formula & symmetry & functional & reflectance (450 nm) [%] & reflectance (550 nm) [%] & reflectance (633 nm) [%] & reflectance (650 nm) [%] \\
\hline
CoCuNaO4 & P2/m & r2SCAN+U & 20 & 33 & 34 & 33 \\
Al6Ru5Ge & Immm & r2SCAN meta-GGA & 46 & 52 & 54 & 54 \\
PdRuLa2 & P4/mmm & r2SCAN meta-GGA & 53 & 57 & 54 & 54 \\
AlW & P4/nmm & r2SCAN meta-GGA & 48 & 42 & 42 & 42 \\
PdRh6Hf5 & Immm & r2SCAN meta-GGA & 43 & 44 & 48 & 49 \\
Pt4La2GeP3 & P-4m2 & r2SCAN meta-GGA & 45 & 44 & 43 & 43 \\
ZnMo4Ta5 & P4/mmm & r2SCAN meta-GGA & 52 & 56 & 57 & 57 \\
ZnNiGe & F-43m & r2SCAN meta-GGA & 45 & 45 & 55 & 58 \\
Ir2RhMg6 & P-3m1 & r2SCAN meta-GGA & 46 & 61 & 59 & 60 \\
Au4PtCa5 & P4/mmm & r2SCAN meta-GGA & 50 & 53 & 57 & 59 \\
BaRuAl4 & Pmma & r2SCAN meta-GGA & 45 & 43 & 44 & 44 \\
Mo2W4Ta3 & P-3m1 & r2SCAN meta-GGA & 55 & 57 & 60 & 61 \\
Sn2Pt & P21/c & r2SCAN meta-GGA & 59 & 51 & 48 & 49 \\
AuAgTe2 & P4/mmm & r2SCAN meta-GGA & 52 & 39 & 55 & 69 \\
GaIrTi2 & Cmmm & r2SCAN meta-GGA & 54 & 54 & 54 & 55 \\
Mn6C2N & P-31m & r2SCAN meta-GGA & 49 & 50 & 54 & 54 \\
Zn5RhZr6 & Immm & r2SCAN meta-GGA & 50 & 55 & 55 & 55 \\
Sr2Pd2Si & Fdd2 & r2SCAN meta-GGA & 43 & 52 & 56 & 57 \\
PdAsSe4 & P2/m & r2SCAN+rVV10 & 44 & 48 & 47 & 46 \\
Ga2Cu4MnSc & P4/mmm & r2SCAN meta-GGA & 41 & 47 & 57 & 58 \\
Y5CSe4 & I4/mmm & r2SCAN meta-GGA & 21 & 27 & 28 & 30 \\
Au2GaAl & R3m & r2SCAN meta-GGA & 72 & 76 & 79 & 79 \\
Ag2Sr4O & I4/mmm & r2SCAN meta-GGA & 10 & 55 & 62 & 63 \\
YPdPtAu & Pmmm & r2SCAN meta-GGA & 57 & 57 & 59 & 59 \\
ZnY3C & Pm-3m & r2SCAN meta-GGA & 54 & 44 & 39 & 38 \\
Cu2ZrSb2O4Se2 & I4/mmm & r2SCAN meta-GGA & 33 & 36 & 39 & 39 \\
Ti2V2In & I4/mmm & r2SCAN meta-GGA & 54 & 52 & 53 & 53 \\
AgRhCa6Sr2 & Fm-3m & r2SCAN meta-GGA & 50 & 59 & 59 & 61 \\
Ru3Mo & Pmmn & r2SCAN meta-GGA & 67 & 64 & 64 & 65 \\
As8Te9 & R-3m & r2SCAN+rVV10 & 81 & 79 & 76 & 75 \\
BiZnCa2N & P4/mmm & r2SCAN meta-GGA & 42 & 38 & 35 & 34 \\
Ni3Sc2Sr & P4/mmm & r2SCAN meta-GGA & 40 & 47 & 49 & 51 \\